First-principles data

| compound | space group | method | result |
|---|---|---|---|
| InGa₂N₃ | C222₁, orthorhombic | r²SCAN | conventional cell volume (24 atoms) 303.7 Å³; volume per atom 12.65 Å³ |
| barium hexaboride | Pm-3m, cubic | PET-OMat-S (machine-learned potential) | unit cell volume 78.17 Å³; number of atoms in the cell 7; volume per atom 11.17 Å³ |
| Zr4GaSnC2 | P-6m2 | r²SCAN | unit-cell volume (Z = 1) 140.3 Å³ |
| AlBN₂ | P2₁/m, monoclinic | rev-vdW-DF2 | unit-cell volume (Z = 2) 89.26 Å³ |
| CaNbN₂ | R-3m, rhombohedral | r²SCAN | unit-cell volume (hexagonal axes) 145.3 Å³; number of atoms in the cell 12; volume per atom 12.11 Å³ |
| LiAu3Cd | C2/c | r²SCAN | unit cell volume 343.6 Å³; number of formula units Z 4 |
| calcium bromide chloride | P3m1, trigonal | r2SCAN+rVV10 | cell volume (3 atoms) 89.31 Å³; volume per atom 29.77 Å³ |
| MgRhPdGa | F-43m, cubic | r²SCAN | unit-cell volume 228.8 Å³; number of atoms in the cell 16; volume per atom 14.30 Å³ |
| AgCd₂GaTe₄ | I-42m, tetragonal | DFT-LDA | cell volume V 502.7 Å³; number of formula units Z 2 |
| K₂ClBr | R-3m, rhombohedral | BEEF-vdW | unit cell volume (hexagonal axes) 431.8 Å³; number of formula units Z 3 |
| Sc₄Ag₂LiAl | R-3m, rhombohedral | HSE | unit cell volume (hexagonal axes, 24 atoms) 484.5 Å³ |
| RuCoAl₂ | Fm-3m, cubic | PET-OMat-S (machine-learned potential) | conventional cell volume 202.3 Å³; number of atoms in the cell 16; volume per atom 12.65 Å³ |
| Yb₂CdPb | Fm-3m, cubic | r²SCAN | conventional cell volume (16 atoms) 437.0 Å³; volume per atom 27.31 Å³ |
| zinc-blende aluminum phosphide | - | GGA-PBE | unit-cell volume 167.5 Å³; number of formula units Z 4 |
| VSi | P2₁3, cubic | r2SCAN+SOC | unit-cell volume (8 atoms) 104.6 Å³ |
| Bi4Te | P-3m1 | HSE06+D3 | unit cell volume (15 atoms) 492.3 Å³ |
| Pd3SnO8 | P2/m | r²SCAN | unit cell volume 295.0 Å³; number of atoms in the cell 24; volume per atom 12.29 Å³ |
| Ca₈MgPd₂ | C2/m, monoclinic | r²SCAN | unit cell volume (Z = 2) 721.4 Å³ |
| YSbO4 | I41/amd | r2SCAN+D3(BJ)-ATM | cell volume V (Z = 4) 349.7 Å³ |
| SnH2F2 | C2/c | rev-vdW-DF2 | volume of the conventional unit cell (20 atoms) 273.7 Å³; volume per atom 13.68 Å³ |
| ScNbN₂ | R3m, rhombohedral | HSE | conventional cell volume (hexagonal axes, Z = 3) 129.7 Å³ |
| SrMgPF | P4/nmm | rev-vdW-DF2 | unit-cell volume (8 atoms) 157.5 Å³ |
| YAlO3 | Pnma | HSE | conventional cell volume 202.6 Å³; number of formula units Z 4; volume per atom 10.13 Å³ |
| ordered ZnS₀.₅Se₀.₅ | P3m1, trigonal | GGA-PBEsol | cell volume 83.19 Å³; number of atoms in the cell 4 |